Task: estimate the r²SCAN result for cubic Au4Si [Im-3m, #229].
Answer: atomic volume 19.4 Å3/atom

Task: estimate the HSE06 result for tetragonal AlNi6Zr [P4/mmm, #123].
Answer: atomic volume 11.8 Å3/atom